* orthorhombic InLa3Ge (space group #69): DFT (r2SCAN) In 5p orbital occupancy per atom 2.2, centre of gravity of the occupied In 5p states with respect to the Fermi energy -1.44 eV, Ge 4s orbital occupancy per atom 1.3, centre of gravity of the occupied Ge 4s states with respect to the Fermi energy -8.01 eV, Ge 4p orbital occupancy per atom 2.8, centre of gravity of the occupied Ge 4p states with respect to the Fermi energy -1.87 eV
* monoclinic NaCdBF6 (space group #5): DFT (r2SCAN) Cd 4d orbital occupancy per atom 10, barycentre of the filled part of the Cd 4d band referenced to the valence band edge Ev -4.98 eV, B 2p orbital occupancy per atom 0.8, barycentre of the filled part of the B 2p band referenced to the valence band edge Ev -5.35 eV, F 2p orbital occupancy per atom 5.6, barycentre of the filled part of the F 2p band referenced to the valence band edge Ev -2.53 eV
* monoclinic VHfTe4 (space group #10): r2SCAN+rVV10 Hf 5d orbital occupancy per atom 2.9, V 3d orbital occupancy per atom 3.8, centre of gravity of the occupied V 3d states with respect to the Fermi energy -1.59 eV, Te 5s orbital occupancy per atom 1.8, centre of gravity of the occupied Te 5s states with respect to the Fermi energy -10.98 eV, Te 5p orbital occupancy per atom 4.3
* tetragonal ordered Zr2.5Ti0.5Au (space group #115): DFT (r2SCAN) Zr 4d orbital occupancy per atom 3.2, centre of gravity of the occupied Zr 4d states with respect to the Fermi energy -1.42 eV, Ti 3d orbital occupancy per atom 2.8, centre of gravity of the occupied Ti 3d states with respect to the Fermi energy -0.98 eV, Au 5d orbital occupancy per atom 9.4, centre of gravity of the occupied Au 5d states with respect to the Fermi energy -5.15 eV
* monoclinic HgKRbCl4 (space group #11): r2SCAN+rVV10 Rb 4p orbital occupancy per atom 6.0, barycentre of the filled part of the Rb 4p band referenced to the valence band edge Ev -8.82 eV, K 3p orbital occupancy per atom 6.0, barycentre of the filled part of the K 3p band referenced to the valence band edge Ev -11.56 eV, Hg 5d orbital occupancy per atom 10, barycentre of the filled part of the Hg 5d band referenced to the valence band edge Ev -5.28 eV
* tetragonal Hg2KRb2F7 (space group #139): DFT (r2SCAN) Rb 4p orbital occupancy per atom 6.0, barycentre of the filled part of the Rb 4p band referenced to the valence band edge Ev -9.10 eV, K 3p orbital occupancy per atom 6.0, barycentre of the filled part of the K 3p band referenced to the valence band edge Ev -12.01 eV, Hg 5d orbital occupancy per atom 9.9, barycentre of the filled part of the Hg 5d band referenced to the valence band edge Ev -4.36 eV
* rhombohedral Co9Ta2Y (space group #166): DFT (r2SCAN) Y 4d orbital occupancy per atom 2.4, centre of gravity of the occupied Y 4d states with respect to the Fermi energy -2.93 eV, Ta 5d orbital occupancy per atom 4.1, centre of gravity of the occupied Ta 5d states with respect to the Fermi energy -2.51 eV, Co 3d orbital occupancy per atom 7.7, centre of gravity of the occupied Co 3d states with respect to the Fermi energy -2.78 eV
* La2MnPt4Ge3 (space group P-4m2): DFT (r2SCAN) La 5d orbital occupancy per atom 2.1, centre of gravity of the occupied La 5d states with respect to the Fermi energy -2.75 eV, La 4f orbital occupancy per atom 0.2, centre of gravity of the occupied La 4f states with respect to the Fermi energy -2.24 eV, Mn 3d orbital occupancy per atom 5.5, centre of gravity of the occupied Mn 3d states with respect to the Fermi energy -3.34 eV
* monoclinic PbCa2BaI8 (space group #10): r2SCAN+rVV10 Ba 5p orbital occupancy per atom 6.0, barycentre of the filled part of the Ba 5p band referenced to the valence band edge Ev -12.28 eV, Pb 6s orbital occupancy per atom 2.0, barycentre of the filled part of the Pb 6s band referenced to the valence band edge Ev -6.83 eV, Pb 6p orbital occupancy per atom 1.5, I 5p orbital occupancy per atom 5.6
* YPd4In2Al (space group R-3m): DFT (r2SCAN) Y 4d orbital occupancy per atom 2.0, centre of gravity of the occupied Y 4d states with respect to the Fermi energy -2.90 eV, Pd 4d orbital occupancy per atom 9.3, centre of gravity of the occupied Pd 4d states with respect to the Fermi energy -3.48 eV, In 5s orbital occupancy per atom 1.1, centre of gravity of the occupied In 5s states with respect to the Fermi energy -6.41 eV
* triclinic Sm2CuS2O14Te2 (space group #2): r2SCAN+U Sm 5d orbital occupancy per atom 1.1, barycentre of the filled part of the Sm 5d band referenced to the valence band edge Ev -3.51 eV, Cu 3d orbital occupancy per atom 9.2, barycentre of the filled part of the Cu 3d band referenced to the valence band edge Ev -2.89 eV, Te 5s orbital occupancy per atom 1.4, barycentre of the filled part of the Te 5s band referenced to the valence band edge Ev -7.81 eV
* tetragonal In5Mg2 (space group #139): DFT (r2SCAN) In 5s orbital occupancy per atom 1.2, centre of gravity of the occupied In 5s states with respect to the Fermi energy -5.77 eV, In 5p orbital occupancy per atom 2.4, centre of gravity of the occupied In 5p states with respect to the Fermi energy -3.05 eV
* cubic AuRhTa6 (space group #200): DFT (r2SCAN) Ta 5d orbital occupancy per atom 4.0, centre of gravity of the occupied Ta 5d states with respect to the Fermi energy -2.47 eV, Rh 4d orbital occupancy per atom 8.1, centre of gravity of the occupied Rh 4d states with respect to the Fermi energy -3.45 eV, Au 5d orbital occupancy per atom 9.3, centre of gravity of the occupied Au 5d states with respect to the Fermi energy -6.15 eV
* monoclinic SnN2F2 (space group #8): r2SCAN+rVV10 Sn 5s orbital occupancy per atom 1.8, barycentre of the filled part of the Sn 5s band referenced to the valence band edge Ev -3.23 eV, Sn 5p orbital occupancy per atom 0.8, barycentre of the filled part of the Sn 5p band referenced to the valence band edge Ev -3.73 eV, N 2p orbital occupancy per atom 3.0, barycentre of the filled part of the N 2p band referenced to the valence band edge Ev -5.88 eV
* tetragonal Ga2CrV5 (space group #139): DFT (r2SCAN) V 3d orbital occupancy per atom 3.9, centre of gravity of the occupied V 3d states with respect to the Fermi energy -1.82 eV, Cr 3d orbital occupancy per atom 5.2, centre of gravity of the occupied Cr 3d states with respect to the Fermi energy -1.92 eV, Ga 4s orbital occupancy per atom 1.1, centre of gravity of the occupied Ga 4s states with respect to the Fermi energy -7.31 eV
* tetragonal indium antimonide (InSb) (space group #136): r2SCAN+rVV10 In 5s orbital occupancy per atom 1.1, barycentre of the filled part of the In 5s band referenced to the valence band edge Ev -5.85 eV, In 5p orbital occupancy per atom 1.8, Sb 5s orbital occupancy per atom 1.5, barycentre of the filled part of the Sb 5s band referenced to the valence band edge Ev -9.27 eV, Sb 5p orbital occupancy per atom 3.5
* monoclinic In2Pd4Ba3 (space group #12): DFT (r2SCAN) Ba 5p orbital occupancy per atom 6.0, centre of gravity of the occupied Ba 5p states with respect to the Fermi energy -13.97 eV, Pd 4d orbital occupancy per atom 9.5, centre of gravity of the occupied Pd 4d states with respect to the Fermi energy -2.76 eV, In 5s orbital occupancy per atom 1.4, centre of gravity of the occupied In 5s states with respect to the Fermi energy -5.63 eV
* tetragonal SnRh2Y3 (space group #123): DFT (r2SCAN) Y 4d orbital occupancy per atom 2.0, centre of gravity of the occupied Y 4d states with respect to the Fermi energy -2.50 eV, Rh 4d orbital occupancy per atom 8.4, centre of gravity of the occupied Rh 4d states with respect to the Fermi energy -2.51 eV, Sn 5s orbital occupancy per atom 1.4, centre of gravity of the occupied Sn 5s states with respect to the Fermi energy -7.65 eV
* monoclinic NaNS2O4F2 (space group #14): DFT (r2SCAN) N 2p orbital occupancy per atom 4.2, barycentre of the filled part of the N 2p band referenced to the valence band edge Ev -2.75 eV, S 3p orbital occupancy per atom 1.4, barycentre of the filled part of the S 3p band referenced to the valence band edge Ev -6.70 eV, O 2p orbital occupancy per atom 4.8, barycentre of the filled part of the O 2p band referenced to the valence band edge Ev -2.67 eV
* triclinic C16H32N4O8S2 (space group #2): r2SCAN+rVV10 C 2p orbital occupancy per atom 2.9, barycentre of the filled part of the C 2p band referenced to the valence band edge Ev -4.57 eV, H 1s orbital occupancy per atom 0.6, barycentre of the filled part of the H 1s band referenced to the valence band edge Ev -5.56 eV, O 2p orbital occupancy per atom 4.9, barycentre of the filled part of the O 2p band referenced to the valence band edge Ev -3.03 eV
* monoclinic Ni2Ti3Zr2 (space group #12): DFT (r2SCAN) Zr 4d orbital occupancy per atom 3.1, centre of gravity of the occupied Zr 4d states with respect to the Fermi energy -1.65 eV, Ti 3d orbital occupancy per atom 3.0, centre of gravity of the occupied Ti 3d states with respect to the Fermi energy -1.63 eV, Ni 3d orbital occupancy per atom 8.8, centre of gravity of the occupied Ni 3d states with respect to the Fermi energy -2.70 eV
* tetragonal BiPt9Sc2 (space group #123): DFT (r2SCAN) Sc 3d orbital occupancy per atom 1.8, centre of gravity of the occupied Sc 3d states with respect to the Fermi energy -3.31 eV, Pt 5d orbital occupancy per atom 9.0, centre of gravity of the occupied Pt 5d states with respect to the Fermi energy -3.40 eV, Bi 6s orbital occupancy per atom 1.8, centre of gravity of the occupied Bi 6s states with respect to the Fermi energy -11.58 eV
* La6AgSe5 (space group C2/m): r2SCAN+rVV10 Ag 4d orbital occupancy per atom 9.7, centre of gravity of the occupied Ag 4d states with respect to the Fermi energy -5.45 eV, La 5d orbital occupancy per atom 2.2, centre of gravity of the occupied La 5d states with respect to the Fermi energy -2.78 eV, La 4f orbital occupancy per atom 0.2, centre of gravity of the occupied La 4f states with respect to the Fermi energy -2.50 eV
* tetragonal Pt4RhRu4 (space group #139): DFT (r2SCAN) Ru 4d orbital occupancy per atom 7.1, centre of gravity of the occupied Ru 4d states with respect to the Fermi energy -3.30 eV, Rh 4d orbital occupancy per atom 8.2, centre of gravity of the occupied Rh 4d states with respect to the Fermi energy -2.85 eV, Pt 5d orbital occupancy per atom 8.8, centre of gravity of the occupied Pt 5d states with respect to the Fermi energy -4.13 eV
* cubic RhRuCr4 (space group #216): DFT (r2SCAN) Cr 3d orbital occupancy per atom 5.1, centre of gravity of the occupied Cr 3d states with respect to the Fermi energy -2.42 eV, Ru 4d orbital occupancy per atom 7.2, centre of gravity of the occupied Ru 4d states with respect to the Fermi energy -2.80 eV, Rh 4d orbital occupancy per atom 8.2, centre of gravity of the occupied Rh 4d states with respect to the Fermi energy -3.17 eV
* hexagonal Al5Ba5Si (space group #187): DFT (r2SCAN) Ba 5p orbital occupancy per atom 6.0, centre of gravity of the occupied Ba 5p states with respect to the Fermi energy -14.01 eV, Al 3p orbital occupancy per atom 2.6, centre of gravity of the occupied Al 3p states with respect to the Fermi energy -2.15 eV, Si 3p orbital occupancy per atom 4.1, centre of gravity of the occupied Si 3p states with respect to the Fermi energy -0.77 eV
* orthorhombic PtSr2Ge3 (space group #25): DFT (r2SCAN) Pt 5d orbital occupancy per atom 9.2, centre of gravity of the occupied Pt 5d states with respect to the Fermi energy -3.42 eV, Ge 4s orbital occupancy per atom 1.5, centre of gravity of the occupied Ge 4s states with respect to the Fermi energy -8.83 eV, Ge 4p orbital occupancy per atom 3.2, centre of gravity of the occupied Ge 4p states with respect to the Fermi energy -2.95 eV
* orthorhombic Ga2MoTi8 (space group #71): DFT (r2SCAN) Ga 4p orbital occupancy per atom 2.8, centre of gravity of the occupied Ga 4p states with respect to the Fermi energy -2.37 eV
* C12H10CoKN10 (space group C2/c): r2SCAN+rVV10 N 2p orbital occupancy per atom 3.6, barycentre of the filled part of the N 2p band referenced to the valence band edge Ev -3.46 eV, H 1s orbital occupancy per atom 0.6, barycentre of the filled part of the H 1s band referenced to the valence band edge Ev -7.06 eV
* monoclinic ordered YHf0.5Zr0.5As2 (space group #10): DFT (r2SCAN) Y 4d orbital occupancy per atom 2.1, Hf 5d orbital occupancy per atom 2.9, Zr 4d orbital occupancy per atom 2.9, centre of gravity of the occupied Zr 4d states with respect to the Fermi energy -3.23 eV, As 4s orbital occupancy per atom 1.5, centre of gravity of the occupied As 4s states with respect to the Fermi energy -11.60 eV
* tetragonal VHfSi (space group #139): DFT (r2SCAN) Hf 5d orbital occupancy per atom 3.2, centre of gravity of the occupied Hf 5d states with respect to the Fermi energy -2.11 eV, V 3d orbital occupancy per atom 4.0, centre of gravity of the occupied V 3d states with respect to the Fermi energy -1.61 eV, Si 3p orbital occupancy per atom 3.1, centre of gravity of the occupied Si 3p states with respect to the Fermi energy -3.15 eV
* orthorhombic TiNiZnO4 (space group #74): r2SCAN+U O 2p orbital occupancy per atom 5.1, barycentre of the filled part of the O 2p band referenced to the valence band edge Ev -3.44 eV